Computed values

r2SCAN+U gives FeMn3O24P6 (R3, no. 146) a 3d-projected local density of states at the Fermi level per eV per manganese atom of 0.14, a 3d-projected local density of states at the Fermi level per eV per iron atom of 0.047, a 3p-projected local density of states at the Fermi level per eV per phosphorus atom of 0.005 and a 2p-projected local density of states at the Fermi level per eV per oxygen atom of 0.50.
r2SCAN meta-GGA gives Ga9Rh3Y2 (Cmcm, no. 63) a 4d-projected local density of states at the Fermi level per eV per yttrium atom of 0.47, a 4d-projected local density of states at the Fermi level per eV per rhodium atom of 0.31, a 4s-projected local density of states at the Fermi level per eV per gallium atom of 0.025 and a 4p-projected local density of states at the Fermi level per eV per gallium atom of 0.17.
r2SCAN meta-GGA predicts that Hf3NiSi3 (C2/m, no. 12) has a 5d-projected local density of states at the Fermi level per eV per hafnium atom of 0.57, a 3d-projected local density of states at the Fermi level per eV per nickel atom of 0.38 and a 3p-projected local density of states at the Fermi level per eV per silicon atom of 0.094.
r2SCAN meta-GGA predicts that AlAu3Ga4Y2 (P-4m2, no. 115) has a 4d-projected local density of states at the Fermi level per eV per yttrium atom of 0.64, a 5d-projected local density of states at the Fermi level per eV per gold atom of 0.087, a 4s-projected local density of states at the Fermi level per eV per gallium atom of 0.026, a 4p-projected local density of states at the Fermi level per eV per gallium atom of 0.35 and a 3p-projected local density of states at the Fermi level per eV per aluminum atom of 0.17.
r2SCAN meta-GGA predicts that URe2 (Cmcm) has a 6d-projected local density of states at the Fermi level per eV per uranium atom of 0.35, a 5f-projected local density of states at the Fermi level per eV per uranium atom of 1.94 and a 5d-projected local density of states at the Fermi level per eV per rhenium atom of 0.50.
r2SCAN meta-GGA predicts that GeIrNi2 (P4/mmm, no. 123) has a 3d-projected local density of states at the Fermi level per eV per nickel atom of 0.47, a 5d-projected local density of states at the Fermi level per eV per iridium atom of 0.51, a 4s-projected local density of states at the Fermi level per eV per germanium atom of 0.062 and a 4p-projected local density of states at the Fermi level per eV per germanium atom of 0.067.
r2SCAN meta-GGA gives TiRuRh2 (P4/mmm) a 3d-projected local density of states at the Fermi level per eV per titanium atom of 1.00, a 4d-projected local density of states at the Fermi level per eV per ruthenium atom of 1.31 and a 4d-projected local density of states at the Fermi level per eV per rhodium atom of 0.69.
r2SCAN meta-GGA predicts that Ni2Si (P4/nmm) has a 3d-projected local density of states at the Fermi level per eV per nickel atom of 0.15 and a 3p-projected local density of states at the Fermi level per eV per silicon atom of 0.14.
r2SCAN meta-GGA gives BaCuZn2 (R3m, no. 160) a 5d-projected local density of states at the Fermi level per eV per barium atom of 0.93, a 3d-projected local density of states at the Fermi level per eV per copper atom of 0.092 and a 3d-projected local density of states at the Fermi level per eV per zinc atom of 0.008.
r2SCAN meta-GGA predicts that Mg4Pt3Rh (I4/mmm, no. 139) has a 4d-projected local density of states at the Fermi level per eV per rhodium atom of 0.17 and a 5d-projected local density of states at the Fermi level per eV per platinum atom of 0.13.
r2SCAN meta-GGA gives layered perovskite O4RuSr2 (I4/mmm, no. 139) a 4d-projected local density of states at the Fermi level per eV per strontium atom of 0.030, a 4d-projected local density of states at the Fermi level per eV per ruthenium atom of 1.00 and a 2p-projected local density of states at the Fermi level per eV per oxygen atom of 0.11.
r2SCAN meta-GGA predicts that MgPt2Zn3 (P6/mmm) has a 5d-projected local density of states at the Fermi level per eV per platinum atom of 0.22 and a 3d-projected local density of states at the Fermi level per eV per zinc atom of 0.012.
r2SCAN meta-GGA predicts that CRhV2 (R-3m, no. 166) has a 3d-projected local density of states at the Fermi level per eV per vanadium atom of 1.03, a 4d-projected local density of states at the Fermi level per eV per rhodium atom of 0.95 and a 2p-projected local density of states at the Fermi level per eV per carbon atom of 0.054.
r2SCAN meta-GGA gives Zr6SnBi2 (P-62m) a 4d-projected local density of states at the Fermi level per eV per zirconium atom of 0.36, a 5s-projected local density of states at the Fermi level per eV per tin atom of 0.003, a 5p-projected local density of states at the Fermi level per eV per tin atom of 0.033, a 6s-projected local density of states at the Fermi level per eV per bismuth atom of 0.002 and a 6p-projected local density of states at the Fermi level per eV per bismuth atom of 0.036.
r2SCAN meta-GGA gives Mg3Pt2RhY3 (P-62m, no. 189) a 4d-projected local density of states at the Fermi level per eV per yttrium atom of 0.97, a 4d-projected local density of states at the Fermi level per eV per rhodium atom of 0.29 and a 5d-projected local density of states at the Fermi level per eV per platinum atom of 0.14.
r2SCAN meta-GGA gives Ce2Fe17N3 (R-3m, no. 166) a 5d-projected local density of states at the Fermi level per eV per cerium atom of 0.18, a 4f-projected local density of states at the Fermi level per eV per cerium atom of 1.42, a 3d-projected local density of states at the Fermi level per eV per iron atom of 0.30 and a 2p-projected local density of states at the Fermi level per eV per nitrogen atom of 0.21.
r2SCAN meta-GGA predicts that GeNi2Rh (Fmmm, no. 69) has a 3d-projected local density of states at the Fermi level per eV per nickel atom of 0.63, a 4d-projected local density of states at the Fermi level per eV per rhodium atom of 0.56, a 4s-projected local density of states at the Fermi level per eV per germanium atom of 0.052 and a 4p-projected local density of states at the Fermi level per eV per germanium atom of 0.085.
r2SCAN meta-GGA predicts that MnNbRhTi (P4mm, no. 99) has a 3d-projected local density of states at the Fermi level per eV per titanium atom of 0.35, a 4d-projected local density of states at the Fermi level per eV per niobium atom of 0.59, a 3d-projected local density of states at the Fermi level per eV per manganese atom of 0.30 and a 4d-projected local density of states at the Fermi level per eV per rhodium atom of 0.26.
r2SCAN meta-GGA predicts that AgAl (Pmmn, no. 59) has a 4d-projected local density of states at the Fermi level per eV per silver atom of 0.047 and a 3p-projected local density of states at the Fermi level per eV per aluminum atom of 0.22.
r2SCAN meta-GGA predicts that B6Cr2Nd (Immm, no. 71) has a 5d-projected local density of states at the Fermi level per eV per neodymium atom of 0.25, a 3d-projected local density of states at the Fermi level per eV per chromium atom of 1.02 and a 2p-projected local density of states at the Fermi level per eV per boron atom of 0.092.
r2SCAN meta-GGA gives NbO33Ta12 (C2, no. 5) a 5d-projected local density of states at the Fermi level per eV per tantalum atom of 0.002, a 4d-projected local density of states at the Fermi level per eV per niobium atom of 0.008 and a 2p-projected local density of states at the Fermi level per eV per oxygen atom of 0.23.
r2SCAN meta-GGA gives YPtCu (P-6m2) a 4d-projected local density of states at the Fermi level per eV per yttrium atom of 0.80, a 5d-projected local density of states at the Fermi level per eV per platinum atom of 0.21 and a 3d-projected local density of states at the Fermi level per eV per copper atom of 0.11.
r2SCAN meta-GGA predicts that Cu2Ge2Tm (I4/mmm, no. 139) has a 5d-projected local density of states at the Fermi level per eV per thulium atom of 0.34, a 3d-projected local density of states at the Fermi level per eV per copper atom of 0.071, a 4s-projected local density of states at the Fermi level per eV per germanium atom of 0.015 and a 4p-projected local density of states at the Fermi level per eV per germanium atom of 0.19.
r2SCAN meta-GGA predicts that GaIr2Ti3 (P4/mmm, no. 123) has a 3d-projected local density of states at the Fermi level per eV per titanium atom of 0.85, a 5d-projected local density of states at the Fermi level per eV per iridium atom of 0.30, a 4s-projected local density of states at the Fermi level per eV per gallium atom of 0.051 and a 4p-projected local density of states at the Fermi level per eV per gallium atom of 0.22.